Computed values

DFT (LDA) predicts that alpha-PbO (+1.6% uniaxial strain along [100]) has a lowest q = 0 optical phonon frequency ν<sub>opt</sub> (minus sign if imaginary) of 90.51 cm^-1.
DFT-r2SCAN gives ordered BaZnSi<sub>0.5</sub>Ge<sub>0.5</sub> (#187) a lowest q = 0 optical phonon frequency ν<sub>opt</sub> (minus sign if imaginary) of 66.23 cm^-1.
DFT-r2SCAN gives ScS (#194) a lowest q = 0 optical phonon frequency ν<sub>opt</sub> (minus sign if imaginary) of 207.9 cm^-1.
DFT-PBEsol predicts that Ca6S5 (C2/m) has a lowest q = 0 optical phonon frequency ν<sub>opt</sub> (minus sign if imaginary) of 126.6 cm^-1.
PET-MAD-S 1.6 (machine-learned potential) gives MgYCuZn (F-43m) (on the lattice of MgScCuZn) a lowest q = 0 optical phonon frequency ν<sub>opt</sub> (minus sign if imaginary) of 124.7 cm^-1.
DFT-r2SCAN predicts that tetragonal SiS<sub>2</sub> (+3.38% shear strain between [110] and [001]) has a lowest q = 0 optical phonon frequency ν<sub>opt</sub> (minus sign if imaginary) of 123.9 cm^-1, an average high-frequency dielectric constant of 4.854 and a zero-frequency electronic refractive index (directional average) of 2.203.
DFT-r2SCAN gives WV<sub>4</sub>Hf (#216) (on the lattice of TiV4W) a lowest q = 0 optical phonon frequency ν<sub>opt</sub> (minus sign if imaginary) of 160.5 cm^-1.
rev-vdW-DF2 predicts that ordered GaSe<sub>0.5</sub>S<sub>0.5</sub> (#160) (+1% biaxial strain in the (0001) plane) has a lowest q = 0 optical phonon frequency ν<sub>opt</sub> (minus sign if imaginary) of 61.15 cm^-1.